P63/mmc InGaO3(10-10) on P3121 BiPO4(0001) / r2SCAN+rVV10 with HSE06 band edges / band offset VBM(InGaO3) − VBM(BiPO4): -0.62 eV
InGa4AsPSb3 (P1) / MGGAC (remark: doubtful) / electron band mass: 0.21 m₀
Li4Au2InSn (I-42d) / r2SCAN, for the best-conducting or the mean polarisation / lowest plasmon resonance energy (max-conductivity or avg. polarization): 2.70 eV
LaGaOSe2 (Pca2_1), hole-type charge carriers / HSE06+SOC / thermopower S with 1e+18 carriers/cm³ at 600 K: 544 μV K⁻¹ / thermopower S with 1e+19 carriers/cm³ at 600 K: 348 μV K⁻¹ / thermopower S with 1e+20 carriers/cm³ at 600 K: 176 μV K⁻¹ / thermopower S with 1e+21 carriers/cm³ at 600 K: 86 μV K⁻¹
Pd2Se3 (Pmmn) / r2SCAN+rVV10 / exfoliation energy: 18.3 meV/Å^2 / exfoliation energy per unit area without the van der Waals term: 3.87 meV/Å^2
MgV2O5(001) surface (Cmcm), O-terminated, with V beneath, from the bulk band edges / r2SCAN+U / surface ionization energy: 5.46 eV
YMgRu (P2_1/c) / DFT (r2SCAN) / Y 4d PDOS at EF (states/eV/Y atom): 0.57 / Ru 4d PDOS at EF (states/eV/Ru atom): 0.96
NaFe3Al6Si6O21(BO3)3F (R3m) / r2SCAN+U / Pugh's ratio B/G: 1.55 / longitudinal sound velocity: 8.54 km s⁻¹ / transverse acoustic velocity: 5.02 km s⁻¹ / Debye sound velocity vD: 5.57 km s⁻¹ / θ_Debye: 758 K / minimal lattice thermal conductivity (k_min): 2.2 W/(m·K)
NaYRuH6 (F-43m), Hf(Y) / r2SCAN with HSE06 band edges / charge-state transition level (+/0) referenced to the VBM: 3.88 eV / donor ionization energy (+/0): 0.06 eV
Ti2Te3 (R-3) / r2SCAN+rVV10 / worst-axis ρ0λ: 93.6 ×10⁻¹⁶ Ω m² / transport spin polarization: 3 %
BaSrZnGa (R3m) / r2SCAN+rVV10 / K: 18.3 GPa
Sb4S5 (P2_1) / r2SCAN+D3(BJ) (remark: without LO-TO splitting) / highest optical phonon frequency at Γ: 355 cm-1